{"formula": "monolayer PtTe2 on Ti(0001)", "xc": "r2SCAN+rVV10", "unrelaxed work of separation W_sep [J m⁻²]": 2.248, "height of the monolayer above the substrate surface [Å]": 2.379, "contact work function [eV]": 4.673, "change in vacuum level upon adsorption of the 2D material [eV]": 0.003}
{"formula": "La2Pt3ZnGa4", "sg": "P-4m2", "xc": "r2SCAN", "absorption cross section per particle volume (C_abs/V) for a small sphere immersed in water, 400 to 700 nm [μm²/μm³]": 23, "absorption cross section per particle volume (C_abs/V) for a small sphere immersed in water, 700 to 1350 nm [μm²/μm³]": 5.5}